When SnGeMnTe₄ (space group No. 8) is calculated with MACE-MPA-0 (machine-learned potential), the transverse elastic wave velocity in the polycrystal is 1.273 km s⁻¹ and the elastic Debye temperature θ_D is 138.4 K.

We ran DFT-PBEsol on Cs₅RbCl₂Br₄ (space group No. 12) and found that its transverse elastic wave velocity in the polycrystal is 1.302 km s⁻¹ and its elastic Debye temperature θ_D is 122.9 K.